With r²SCAN, we obtain for the orthorhombic perovskite strontium zirconium trioxide (001) surface (space group Pnma) (terminated by 2 O, with O beneath) an E − E_VBM of occupied surface states of 0.26 eV and a direction-averaged surface stress (tensile positive) of 1.4 N/m.